Simulation summary

We ran DFT-r2SCAN on BaMg5Sb4 (space group P-3m1) and found that its density ρ is 4.22 g/cm3, its formation energy ΔEcp relative to the most competing phases is 19 meV atom⁻¹ and its cohesive energy is 2.80 eV atom⁻¹. We ran rev-vdW-DF2 on GaIBr4Cl4 (space group C2, no. 5) and found that its density ρ is 3.40 g/cm3. We ran DFT-r2SCAN on Ba2MnTcO6 (space group P6_3mc, no. 186) and found that its density ρ is 6.52 g/cm3, its formation energy ΔEcp relative to the most competing phases is 18 meV atom⁻¹ and its cohesive energy is 5.56 eV atom⁻¹. We ran DFT-PBE on Li2ZnGe (space group F-43m) and found that its density ρ is 4.30 g/cm3, its formation energy ΔEcp relative to the most competing phases is 14 meV atom⁻¹, its cohesive energy is 2.34 eV atom⁻¹ and its electronic density of states at the Fermi level N(EF) is 0.03 per eV per atom. Measurements on Li2ZnGe (low-temperature β, Li2ZnSi type, P-3m1) find a density of 3.77 g/cm³ (X-ray density, X-ray diffraction). When MnCrTi2O6 (space group P1, no. 1) is calculated with r²SCAN+U, the density ρ is 4.59 g/cm3. We ran r²SCAN+U on FeF4 (space group Cmce, no. 64) and found that its density ρ is 3.49 g/cm3 and its formation energy ΔEcp relative to the most competing phases is 29 meV atom⁻¹. We ran DFT-r2SCAN on BaAlPa2N5 (space group Immm, no. 71) and found that its density ρ is 9.04 g/cm3, its formation energy ΔEcp relative to the most competing phases is 59 meV atom⁻¹ and its cohesive energy is 6.36 eV atom⁻¹. When CuGe4P3 (space group P222_1, no. 17) is calculated with DFT-r2SCAN, the density ρ is 4.62 g/cm3, the cohesive energy is 3.77 eV atom⁻¹ and the electronic density of states at the Fermi level N(EF) is 0.025 per eV per atom. We ran DFT-r2SCAN on Ni3Fe2O6 (space group C2/m, no. 12) and found that its density ρ is 5.93 g/cm3, its formation energy ΔEcp relative to the most competing phases is 83 meV atom⁻¹ and its cohesive energy is 5.01 eV atom⁻¹. We ran r²SCAN+rVV10 on Y3RhTe4 (space group Amm2, no. 38) and found that its density ρ is 5.91 g/cm3, its formation energy ΔEcp relative to the most competing phases is 58 meV atom⁻¹ and its cohesive energy is 5.07 eV atom⁻¹. We ran DFT-PBE on Sr3La2Sb3 (space group P63/mcm) and found that its density ρ is 5.33 g/cm3, its formation energy ΔEcp relative to the most competing phases is 45 meV atom⁻¹, its cohesive energy is 3.64 eV atom⁻¹ and its electronic density of states at the Fermi level N(EF) is 0.97 per eV per atom. When NaGe2N3 (space group Cmc2_1, no. 36) is calculated with DFT-r2SCAN, the density ρ is 4.78 g/cm3 and the cohesive energy is 4.21 eV atom⁻¹.